| formula | symmetry | functional | volume of the unit cell [Å³] | number of atoms in the cell | volume per atom [Å³] |
|---|---|---|---|---|---|
| MgNaSb | P4/nmm, #129 | PET-OMat-S (machine-learned potential) | 167.7 | 6 | 27.96 |